{"compound": "half-Heusler CdLiSb", "method": "vdW-DF3-opt2", "enthalpy of formation [eV per atom]": -0.39}
{"compound": "Al2SeS2", "space_group": "C2/m", "system": "at 600 K", "method": "r²SCAN+rVV10", "heat-carrier mean free path (median) [nm]": 4.8, "v_median of heat-carrying phonons [km/s]": 2.6, "median heat-carrier lifetime [ps]": 1.7}